{"formula": "Ti2Co3Si2", "sg": "R3m", "xc": "r²SCAN", "real part of the dielectric function at 633 nm": 20, "imaginary relative permittivity (2nk) at 633 nm": 19}
{"formula": "TiFeCuAl", "sg": "F-43m", "xc": "r²SCAN", "magnetic moment [Bohr magnetons per atom]": 0.00}
{"formula": "MnRh2IrO8", "sg": "Cmmm", "xc": "r2SCAN+U", "G [GPa]": 103, "E-modulus [GPa]": 274, "transverse contraction ratio": 0.32, "ρ_calc [g/cm³]": 7.89, "modulus of hydrostatic compression [GPa]": 254, "universal anisotropic index": 3.3}
{"formula": "SmPdCd", "sg": "P-62m", "xc": "r²SCAN", "Pd–Cd nearest-neighbor distance [Å]": 2.77, "Sm–Pd nearest-neighbor distance [Å]": 3.05}
{"formula": "Mg2Pd3Cu", "sg": "P4/mmm", "xc": "r²SCAN", "imaginary part of the interband dielectric function at 3 eV": 7.9, "imaginary part of the interband dielectric function at 5 eV": 4.8}
{"formula": "SrIrNiSb2(100) slab", "sg": "P4/nmm", "case": "film thickness 11.4 Å", "xc": "HSE", "density of states within about 0.2 eV of the Fermi energy [states/eV per atom]": 0.499}
{"formula": "Ga2TeSe4", "sg": "I4/m", "case": "at 300 K", "xc": "r2SCAN+rVV10", "frequency below which phonons contribute 50% of κ_L in 100 nm grains [cm^-1]": 51, "frequency below which phonons contribute 90% of κ_L in 100 nm grains [cm^-1]": 141}
{"formula": "orthorhombic BaSiO3(001) on orthorhombic RuAs2(010)", "xc": "r2SCAN+rVV10 with HSE06 band edges", "E_v(BaSiO3) - E_v(RuAs2) [eV]": -1.67, "E_c(BaSiO3) - E_c(RuAs2) [eV]": 3.79}
{"formula": "Pm-3m CsAu(110) on P63/m Si3N4(11-20)", "xc": "r2SCAN+rVV10 with HSE06 band edges", "E_v(CsAu) - E_v(Si3N4) [eV]": 1.59, "E_c(CsAu) - E_c(Si3N4) [eV]": -3.13}
{"formula": "RuIr2Cu", "sg": "P4/mmm", "xc": "HSE", "remark": "without LO-TO splitting", "highest Γ-point phonon frequency [cm^-1]": 250}
{"formula": "Ca2FePdN", "sg": "P4/mmm", "xc": "r²SCAN", "magnetic moment [Bohr magnetons per atom]": 0.00}
{"formula": "W(100) [Pm-3n]/tetragonal HfO2(001) stack", "xc": "r2SCAN+rVV10 with HSE06 band edges", "remark": "this method failed a lab check: a barrier's change between two metals on one substrate", "Φ_Bn [eV]": 1.61, "Φ_Bp [eV]": 4.70}